Pd-Sn compound PdSn3 (No. 59) by optB88-vdW (remark: doubtful: the k-mesh, or the interpolation on it, may be too coarse) → density of states N(E) averaged over approximately E_F ± 0.2 eV 0.466 states/eV per atom
Hg2SeTe (No. 160) by DFT (r2SCAN) → frequency of the lowest Γ-point optical mode (negative values denote imaginary frequencies) 16.33 cm-1
MgAl2Si2 (magnesium aluminum silicide) (No. 164), free holes by r2SCAN + spin-orbit coupling (remark: The undoped crystal's own electrons and holes change the coefficient by 10 μV/K or more up to 10²¹ per cm³ at 300 K, up to 10²¹ at 600 K and up to 10²¹ at 900 K, and the second set's often at heavier doping and lower temperature too. Those values, of which some even have their sign reversed, hang on the overlap, and on giving electrons and holes the same relaxation time. r2SCAN can close a real gap. HSE06 gives these bands no gap) → S at carrier concentration 1e+18 cm⁻³ and T = 600 K -29 μV/K, S at carrier concentration 1e+19 cm⁻³ and T = 600 K -28 μV/K, S at carrier concentration 1e+20 cm⁻³ and T = 600 K -24 μV/K, S at carrier concentration 1e+21 cm⁻³ and T = 600 K 23 μV/K
Al3As2Sb (I-4m2) by DFT (r2SCAN) → average volume per atom 25.0 Å^3/atom
PdCaP2O7 (No. 74), Cl at the O position, 16j site at (0.22, 0.14, 0.44) by r2SCAN with HSE06 band edges → unpaired electron number in the q = +1 state 0.00, unpaired electron number in the q = 0 state 1
GaGeI (Cmcm) by r2SCAN+rVV10 → energy above the convex hull 0.0 meV/atom, cohesion energy 3.13 eV per atom, crystallographic density D_x 4.98 g/cm^3, formation energy per atom including spin-orbit coupling -0.270 eV per atom
α-AuSe (No. 12) by r2SCAN + spin-orbit coupling (remark: The undoped crystal's own electrons and holes change the coefficient by 10 μV/K or more up to 10²¹ per cm³ at 300 K, up to 10²¹ at 600 K and up to 10²¹ at 900 K, and the second set's often at heavier doping and lower temperature too. Those values, of which some even have their sign reversed, hang on the overlap, and on giving electrons and holes the same relaxation time. r2SCAN can close a real gap. HSE06 gives these bands no gap) → conductivity-to-relaxation-time ratio (undoped, most conductive direction, 300 K) 96 ×10¹⁸ per Ω m s, conductivity-to-relaxation-time ratio (undoped, most conductive direction, 600 K) 97 ×10¹⁸ per Ω m s, conductivity-to-relaxation-time ratio (undoped, most conductive direction, 900 K) 99 ×10¹⁸ per Ω m s, undoped electrical conductivity normalised by relaxation time τ (second principal axis, 300 K) 90 ×10¹⁸ per Ω m s, undoped electrical conductivity normalised by relaxation time τ (second principal axis, 600 K) 93 ×10¹⁸ per Ω m s, undoped electrical conductivity normalised by relaxation time τ (second principal axis, 900 K) 97 ×10¹⁸ per Ω m s
PdPtAuIn (Pmmm) by PBEsol + spin-orbit coupling → free-carrier plasma frequency 3.5 eV, Fermi-surface rms of the electron group velocity 0.68 ×10⁶ m/s, logarithmic moment ω_ln of the Eliashberg function 11 meV, λ-weighted rms phonon frequency √⟨ω²⟩ 13 meV, λ⟨ω²⟩ 19 meV², energy below which phonons contribute 50% of the EPC constant λ 11 meV
LaGa2Si2 (lanthanum gallium silicide) (No. 164) by optB88-vdW → enthalpy of formation -0.35 eV per atom
PdRb2OSe (No. 44), sheared by +5.4% between the [010] and [001] axes by DFT-PBEsol → ΔE vs. the undeformed cell 1.304 meV/atom, shear stress τ 0.330 GPa
ZnTeO4 (No. 13), temperature: 300 K by DFT (r2SCAN) → cubic anharmonic force as a percentage of the harmonic force at classical thermal displacements 13, percentage contribution of four-phonon processes to the scattering of heat-carrying phonons 11, Wigner coherence term as a percentage of total κ_L 5
osbornite (TiN), (111) in-plane biaxial strain of +2% by hybrid DFT (HSE06) → calculated E_g 0.00 eV; vs measured: unstrained TiN (rock-salt (B1), Fm-3m): band gap 0 eV (a metal, no gap)